MnNi₅Rh₄ (space group C2/m) by r2SCAN -> unit cell volume (Z = 2) 247.2 Å³
CaPdRuSi₂ (space group F222) by SCAN -> unit-cell volume 332.7 Å³, number of formula units Z 4, volume per atom 16.64 Å³
AgLuO₂Y (space group I4mm) by optPBE-vdW -> unit cell volume (10 atoms) 179.6 Å³, volume per atom 17.96 Å³
F₅Rb₂Ti (space group Immm) by SevenNet-l3i5 (machine-learned potential) -> unit cell volume 311.1 Å³, number of formula units Z 2
F₂I₂KY (space group R3m) by LDA -> unit-cell volume (hexagonal axes) 453.9 Å³, number of formula units Z 3
Al₅Ge (space group Cmmm) by SG4 -> unit cell volume 196.9 Å³, number of formula units Z 2
BrDyMoO₄ (space group P1̄) by HSE06 -> unit cell volume 501.2 Å³, number of formula units Z 4
AgRhRuZr (space group F4̄3m) by PBEsol -> cell volume 253.9 Å³, number of atoms in the cell 16
CoGe₇Y₃ (space group Amm2) by r2SCAN -> unit cell volume (22 atoms) 425.5 Å³
MoSi₄Ti₃ (space group Pmm2) by PBEsol -> volume of the unit cell 115.9 Å³, number of atoms in the cell 8, volume per atom 14.49 Å³
Ta4FeIr3 (space group I4/mmm) by PBEsol -> unit cell volume (16 atoms) 243.6 Å³
AgBeGeLiS₄ (space group Pc) by HSE06 -> unit cell volume (Z = 4) 617.0 Å³
2H-S₂W (space group P6₃/mmc) by rev-vdW-DF2 -> unit cell volume (6 atoms) 107.9 Å³
Au₃Rb₂Tl (space group Pmma) by PBE -> cell volume V (Z = 2) 374.6 Å³
PtS₃Se₃Sn₂ (space group P3m1) by SevenNet-l3i5+D3(BJ) (machine-learned potential) -> volume of the conventional unit cell 198.2 Å³, number of atoms in the cell 9
PbTiO3 (space group Amm2) by PBE -> cell volume 130.0 Å³, number of formula units Z 2